Calculated properties

| Formula | Space group | Case | Functional | Remark | Result | experimental value |
|---|---|---|---|---|---|---|
| RuCuAl | Fmmm | - | HSEsol | - | electronic density of states near the Fermi level (within about 0.2 eV) 0.281 states/eV per atom | - |
| PtNb | Pm-3m | - | DFT-r2SCAN | - | electronic density of states near the Fermi level (within about 0.2 eV) 1.455 states/eV per atom; mean Fermi velocity ⟨vF⟩ 4.559 10⁵ m/s | - |
| NiAu2Zn3 | P4/mmm | (101) surface, 8.6 Å film | DFT-HSE06 | - | electronic density of states near the Fermi level (within about 0.2 eV) 0.254 states/eV per atom | - |
| GaFe7 | I4/mmm | - | DFT-r2SCAN | - | electronic density of states near the Fermi level (within about 0.2 eV) 0.520 states/eV per atom; spin polarisation in the vicinity of the Fermi level -39.95 %; largest atomic spin magnetic moment 2.650 μB | - |
| SnPo | F-43m | - | DFT-PBEsol | - | electronic density of states near the Fermi level (within about 0.2 eV) 0.367 states/eV per atom; mean Fermi velocity ⟨vF⟩ 4.571 10⁵ m/s; C11 23.13 GPa; C12 26.46 GPa; C44 -10.98 GPa | - |
| Pt2Zr3Si4 | C2/m | - | BLYP | - | electronic density of states near the Fermi level (within about 0.2 eV) 0.306 states/eV per atom | - |
| Cu | Fm-3m | +1.8% shear strain between [001] and [110] | WC | - | electronic density of states near the Fermi level (within about 0.2 eV) 0.300 states/eV per atom; mean Fermi velocity ⟨vF⟩ 10.85 10⁵ m/s; Drude plasma energy ħω_p averaged over directions 9.081 eV; directionally averaged resistivity–mean free path product 6.523 10⁻¹⁶ Ω m² | unstrained Cu (Fm-3m): plasma energy 9 eV (approximate, Drude plasma energy) |
| IrPd3 | P63/mmc | using the Pd3Co cell parameters | DFT-PBEsol | - | electronic density of states near the Fermi level (within about 0.2 eV) 1.677 states/eV per atom | - |
| Nb3TaMo4 | P4/mmm | - | LDA (VWN) | - | electronic density of states near the Fermi level (within about 0.2 eV) 0.590 states/eV per atom | - |
| Al3PdZr2 | P63/mmc | (10-10) surface, 9.2 Å thick film | DFT-PBEsol | - | electronic density of states near the Fermi level (within about 0.2 eV) 0.930 states/eV per atom | - |
| AuPtTi | I4mm | (110) surface, 7.1 Å thick film | DFT (LDA) | - | electronic density of states near the Fermi level (within about 0.2 eV) 0.723 states/eV per atom | - |
| Zr2MoN | Immm | - | rMS-RPBEl | - | electronic density of states near the Fermi level (within about 0.2 eV) 0.703 states/eV per atom; mean Fermi velocity ⟨vF⟩ 3.037 10⁵ m/s | - |
| Al2ZnTa | I-4m2 | - | mBEEF | - | electronic density of states near the Fermi level (within about 0.2 eV) 0.343 states/eV per atom; mean Fermi velocity ⟨vF⟩ 5.481 10⁵ m/s | - |
| AlMg8 | I4/mmm | - | rev-vdW-DF2 | - | electronic density of states near the Fermi level (within about 0.2 eV) 0.396 states/eV per atom | - |
| Mn4WTa5 | P4/mmm | under 12 GPa pressure | optB88-vdW | - | electronic density of states near the Fermi level (within about 0.2 eV) 0.524 states/eV per atom | - |
| Zn6Ag3Au2 | C2/m | (100) surface, 6.2 Å thick film | DFT-HSE06 | doubtful | electronic density of states near the Fermi level (within about 0.2 eV) 0.298 states/eV per atom | - |